First-principles data

Na2Bi5AuO11 [P4/mbm] by r²SCAN (remark: has imaginary modes) -> minimum phonon frequency (negative if imaginary) -271 cm⁻¹, highest phonon frequency ω_max 977 cm⁻¹, frequency of the uppermost LO branch as q → 0 977 cm⁻¹
monoclinic Pt3Si (11-1)/cubic CoSi2 (111) by r2SCAN+rVV10 -> interfacial work of separation 3.32 J m-2, minimum interfacial distance 2.26 Å, ΔΦ (Pt3Si relative to CoSi2) 0.14 eV